Simulation summary

With HSE06, we obtain for In2PSb (#8) a shortest interatomic distance of 2.553 angstrom.